- rhodochrosite (MnCO3): LAK spin magnetic moment μS on the manganese atom 4.30 μ_B; vs experiment: ordered moment = 5 μB (calcite, for Mn)
- Mn3 O8 Ta2 [#88]: B3LYP spin magnetic moment μS on the manganese atom 4.26 μ_B